First-principles data

According to r²SCAN+D3, amorphous Ge35Sb7Te58 (remark: a learned potential made the glass) has an E_form of 0.033 eV atom⁻¹.